* Nb2Fe3Si (space group P63/mmc): DFT-r2SCAN volume of the unit cell 160.6 Å³, number of formula units Z 2
* ScNbO4 (scandium orthoniobate) (space group I4_1/a): SevenNet-l3i5 (machine-learned potential) volume of the unit cell 272.7 Å³, number of formula units Z 4